Simulation summary

At the r²SCAN level, PbInFeF6 in P3m1 shows a cell volume V of 135.4 Å³, a number of formula units Z of 1 and a volume per atom of 15.04 Å³. At the r²SCAN level, Pb11Mg18O40 in C2/m shows a cell volume V (138 atoms) of 1690 Å³. At the r²SCAN level, Ga3AlSb3As in Cm shows a unit cell volume of 437.4 Å³, a number of formula units Z of 2 and a volume per atom of 27.33 Å³. According to r²SCAN, VRuRh4 in P2/m has a unit cell volume of 81.22 Å³ and a number of atoms in the cell of 6. According to r²SCAN, LaIrO3 in Pnma has a cell volume of 254.6 Å³ and a number of atoms in the cell of 20. At the PET-OMat-S (machine-learned potential) level, CsNaTe in P4/nmm shows a cell volume V (6 atoms) of 249.5 Å³. At the GGA-PBEsol level, baddeleyite TiO2 shows a cell volume V (12 atoms) of 114.7 Å³. At the r²SCAN+rVV10 level, Nb2RhS6 in C2/m shows a cell volume V of 345.4 Å³, a number of atoms in the cell of 18 and a volume per atom of 19.19 Å³. According to LDA, HfTiSn2S8 in C2/m has a unit cell volume of 516.3 Å³ and a number of atoms in the cell of 24. According to r²SCAN, Mo2RhB2 in Pnnm has a unit cell volume (20 atoms) of 221.6 Å³. At the HSE06 level, Sc3Ni2Ga in P4/mmm shows a conventional cell volume of 100.6 Å³, a number of atoms in the cell of 6 and a volume per atom of 16.77 Å³. According to PET-OMAD-S (machine-learned potential), Zn4SSe2Te in P3m1 has a cell volume V of 183.4 Å³, a number of atoms in the cell of 8 and a volume per atom of 22.92 Å³. According to GGA-PBEsol, Ga5P2As2Sb in Cm has a unit cell volume of 452.3 Å³ and a number of formula units Z of 2. At the HSEsol level, cubic KSnCl3 shows a unit-cell volume of 165.7 Å³ and a number of formula units Z of 1. At the r²SCAN level, K2Nb4O11 in Cm shows a unit-cell volume of 484.5 Å³ and a number of formula units Z of 2. According to vdW-DF2, MoCu3RuNi3 in Pmm2 has a cell volume (8 atoms) of 107.5 Å³ and a volume per atom of 13.44 Å³. According to rigid-ion Morse (force field), Ba2ZrSnO6 in P4/mmm has a unit cell volume (10 atoms) of 144.1 Å³. At the GGA-PBEsol level, Cu2CdSiSe4 in I-4 shows a unit-cell volume (16 atoms) of 353.7 Å³ and a volume per atom of 22.10 Å³. At the HSE06 level, K2AgLiTeSe in I212121 shows a unit cell volume of 677.8 Å³ and a number of atoms in the cell of 24. According to r²SCAN, layered LiCoO2 in R-3m has a volume of the unit cell (hexagonal axes) of 95.28 Å³, a number of atoms in the cell of 12 and a volume per atom of 7.940 Å³. According to r²SCAN, La3Au8Ge3 in C2/m has a cell volume (28 atoms) of 596.7 Å³. According to r²SCAN+rVV10, Bi2SnO4 in P1 has a cell volume (70 atoms) of 1184 Å³. According to r²SCAN, LiCaIr4Ge4 in P4/mmm has a unit cell volume (10 atoms) of 175.3 Å³. At the r²SCAN level, WPb2 in P6422 shows a volume of the unit cell of 199.0 Å³, a number of formula units Z of 3 and a volume per atom of 22.11 Å³.